DFT results

r2SCAN+rVV10 run on Sr₂Cs₃Cl₇ [I4/mmm, tetragonal] finished: 5p orbital population per Cs atom (occupied states) = 6.0, Cs 5p-band center vs. VBM (occupied states) = -6.05 eV, 3p orbital population per Cl atom (occupied states) = 5.8, Cl 3p-band center vs. VBM (occupied states) = -0.77 eV
r²SCAN run on Ga₇Ba₂Ge [P-4m2, tetragonal] finished: formation energy = -0.48 eV/atom